Task: estimate the r2SCAN+U result for SrMnSi2O6 (space group #87).
Answer: volume of the unit cell 556.0 Å³, number of atoms in the cell 40 and volume per atom 13.90 Å³

Q: What does DFT-PBEsol give for Cu2Co2PtNi (space group P4/mmm)?
A: The unit cell volume (6 atoms) is 69.64 Å³ and the volume per atom is 11.61 Å³.

Q: What does DFT (r2SCAN) give for Ti3Nb2Ge3 (space group #8)?
A: The unit cell volume (32 atoms) is 526.4 Å³.

Task: estimate the DFT-PBEsol result for CsBrCl2 (space group #166).
Answer: cell volume (hexagonal axes) 382.7 Å³, number of atoms in the cell 12 and volume per atom 31.90 Å³

Q: What does PET-OMat-S (machine-learned potential) give for TaNbCo6 (space group #123)?
A: The unit cell volume is 96.42 Å³, the number of formula units Z is 1 and the volume per atom is 12.05 Å³.

Q: What does r2SCAN+U give for BaMnB2O5 (space group #14)?
A: The volume of the unit cell is 468.4 Å³, the number of atoms in the cell is 36 and the volume per atom is 13.01 Å³.

Q: What does BEEF-vdW give for TiMnPd6Zn8 (space group I4/mmm) (remark: doubtful)?
A: The cell volume V (Z = 2) is 478.2 Å³.

Q: What does DFT (r2SCAN) give for ErCu4Be (space group #160)?
A: The conventional cell volume (hexagonal axes, Z = 3) is 238.7 Å³.